DFT results

tetragonal HfO2 (001) (distorted by relaxation)/cubic HfN (100) stack; r2SCAN+rVV10 (remark: this method missed its lab check); film's out-of-plane static permittivity 18.6
monoclinic Al7 In1 N8 in #8, N-on-Al antisite, 4b position, fractional coordinates 0.34, 0.25, 0.18; r2SCAN with HSE06 band edges (remark: further charges may be stable); luminescence band width at room temperature for capture of a hole by the defect with charge -1 0.62 eV
monoclinic Ca3 In3 Mg1 in #12; r2SCAN meta-GGA; heat of formation -0.47 eV per atom
tetragonal Ba1 Cr1 Li2 O4 in #121, +−+− spin arrangement; TPSSh; net spin moment 0.00 μB per atom
tetragonal Al3 Fe1 Pd2 in #123; r2SCAN meta-GGA; density ρ 7.18 g/cm3; energy relative to the most stable decomposition products 32 meV/atom; cohesive energy Ec 4.61 eV per atom; density of states at the Fermi level 0.31 per eV per atom
tetragonal CuGaO2 (copper(I) gallium oxide) in #122; r2SCAN meta-GGA; Ga–O nearest-neighbor distance 1.85 Å; Cu–O nearest-neighbor distance 2.10 Å
hexagonal Ba1 Gd1 N7 Si4 in #186; r2SCAN meta-GGA; saturation magnetic polarisation Js 0.51 T
orthorhombic Ba1 Ga5 Pd1 Pt1 in #44; r2SCAN meta-GGA; reflectivity for light of wavelength 450 nm 57 %; reflectivity for light of wavelength 550 nm 65 %; reflectivity for light of wavelength 633 nm 66 %; reflectivity for light of wavelength 650 nm 67 %
rhombohedral C2 Cu1 Na1 O6 in #148; r2SCAN meta-GGA; calculated bandgap 1.07 eV
tetragonal Ga1 Sc2 Sn3 in #141; r2SCAN meta-GGA; heat of formation -0.48 eV per atom
trigonal Br9 Rb3 Sb2 in #164; r2SCAN + spin-orbit coupling; intrinsic electron or hole concentration at 900 K 1.5e+15 per cm³
rhombohedral KAsF6 (potassium hexafluoroarsenate(V)) in #148; r2SCAN meta-GGA; electron effective mass 0.93 mₑ
orthorhombic Bi1 In1 La2 O7 in #74, n-type conduction; r2SCAN + spin-orbit coupling; thermopower S with 1e+18 carriers/cm³ at 900 K -539 uV/K; thermopower S with 1e+19 carriers/cm³ at 900 K -343 uV/K; thermopower S with 1e+20 carriers/cm³ at 900 K -162 uV/K
trigonal Se in P3121; rev-vdW-DF2 (remark: doubtful: it relaxed to a cell whose proportions differ from the given one's by over 8%); electron effective mass 0.10 mₑ
rhombohedral Al2 Mo5 in #166; EAM (force field); wavenumber of the lowest-lying optical phonon at the Brillouin zone centre (negative if imaginary) 147.5 cm^-1
rhombohedral Br6 Cr1 Li1 Na2 in #146; r2SCAN+U+rVV10; n-type DOS effective mass 8.9 mₑ; effective density of states at the conduction band edge at room temperature 6.7e+20 per cm³; energy of the next same-spin conduction band above the lowest conduction band 0.02 eV; energy offset to the CBM of the other spin channel 1.55 eV; effective mass of holes 4.6 mₑ; hole density-of-states effective mass 5.4 mₑ
trigonal Ba1 O6 Pd1 Se1 in #149; r2SCAN meta-GGA; elastic modulus c11 209 GPa; elastic modulus c12 102 GPa; elastic modulus c13 60.3 GPa; elastic modulus c33 143 GPa; elastic modulus c44 37.8 GPa; elastic modulus c15 -15.8 GPa
monoclinic Al2 O9 V4 (001) in #15, top layer V, then 3 O, from the bulk band edges; r2SCAN+U; E_vac − E_CBM 3.16 eV
monoclinic Pt5 Se4 in #14; BLYP; heat of formation -0.31 eV per atom; vs experiment: formation enthalpy -58 kcal/mol (298 K)
cubic Ga3 La3 O12 Y2 in #230; r2SCAN meta-GGA; square root of the per-axis mean-square displacement (MSD) of La at 0 K 0.033 Å; square root of the per-axis mean-square displacement (MSD) of Y at 0 K 0.035 Å; square root of the per-axis mean-square displacement (MSD) of Ga at 0 K 0.037 Å; square root of the per-axis mean-square displacement (MSD) of O at 0 K 0.056 Å
hexagonal Al3 Ir1 Y10 in #194, neutral Ir vacancy, Ir-rich regime; r2SCAN meta-GGA; energy of formation 3.21 eV
Sr2ZnIrO6 in I4/m; r2SCAN meta-GGA; mean local plus induced spin moment per Ir atom 2.84 Bohr magnetons
orthorhombic Ag8 Ba3 Mg3 in #71; r2SCAN meta-GGA; Fermi-level DOS projected onto Ba 5d orbitals (per eV per Ba atom) 0.80; Fermi-level DOS projected onto Ag 4d orbitals (per eV per Ag atom) 0.030
cubic P1 Se3 Ti3 in #214; r2SCAN meta-GGA; volume 18.9 Å³/atom
orthorhombic Au1 Cl1 Cs2 in #63; HSE06 hybrid DFT; calculated bandgap 0.88 eV
rhombohedral Ni2 O6 Sc1 Ta1 in #146; PBEsol+U; net spin moment 0.00 μB per atom
rhombohedral Bi2 Hf1 Mg1 O6 in #146; r2SCAN meta-GGA; bulk modulus 87 GPa
hexagonal C3 Sb1 Ti4 in #194; r2SCAN meta-GGA; absorption cross section per unit volume of a small sphere in water from 400 to 700 nm 14 μm²/μm³; absorption cross section per unit volume of a small sphere in water from 700 to 1350 nm 5.6 μm²/μm³
orthorhombic Cu2 In2 O5 (110) in #33, top layer O, then Cu, InO (out of In2O) and InO3; r2SCAN meta-GGA; E − E_VBM of occupied surface states 0.33 eV; unoccupied surface-state position below the conduction band edge 0.30 eV; azimuthally averaged tensile surface stress 0.7 N/m
tetragonal Mg1 Ru2 Zr3 in #123; r2SCAN meta-GGA; DOS near EF (about ±0.4 eV) 0.488 states/eV per atom
Ni4RhPt4 in I4/mmm; r2SCAN meta-GGA; absorption cross section per unit volume of a small sphere in water from 400 to 700 nm 13 μm²/μm³; absorption cross section per unit volume of a small sphere in water from 700 to 1350 nm 2.9 μm²/μm³
trigonal Fe1 Np1 O6 Tl1 in #163; r2SCAN+U; mean Bader effective charge QB of Tl 1.74 e; mean Bader effective charge QB of Fe 1.92 e; mean Bader effective charge QB of Np 2.83 e; mean Bader effective charge QB of O -1.08 e